Simulation summary

According to harmonic phonons (r2SCAN+U, with PBE+U's Born charges), Li<sub>2</sub>CrO<sub>2</sub>F (space group P-3m1, No. 164) has a most imaginary phonon (negative, or 0 if there is none) by r2SCAN+U of 0 cm⁻¹, a top of the phonon spectrum by r2SCAN+U of 699 cm⁻¹, a mean phonon frequency by r2SCAN+U of 376 cm⁻¹, a ratio of the lowest phonon gap's upper edge to its lower (1 if there is no gap) by r2SCAN+U of 1, a zero-point energy by r2SCAN+U of 69.9 meV per atom and a vibrational entropy at 298 K by r2SCAN+U of 92.4 J/(mol K).
According to harmonic phonons (r2SCAN+U, with PBEsol+U's Born charges), layered LiVO<sub>2</sub> has a most imaginary phonon (negative, or 0 if there is none) by r2SCAN+U of 0 cm⁻¹, a top of the phonon spectrum by r2SCAN+U of 687 cm⁻¹, a mean phonon frequency by r2SCAN+U of 374 cm⁻¹, a ratio of the lowest phonon gap's upper edge to its lower (1 if there is no gap) by r2SCAN+U of 1, a zero-point energy by r2SCAN+U of 69.6 meV per atom and a vibrational entropy at 298 K by r2SCAN+U of 62.0 J/(mol K).